{"compound": "silver copper sulfide (Ag2CuS2)", "space_group": "P2_1/c", "method": "vdW-DF", "volume [Å3/atom]": 20}